Crystal; Space group; Method; Bulk modulus B [GPa]
Cu4GeTe5; R-3m, #166; PET-OMat-S (machine-learned potential); 66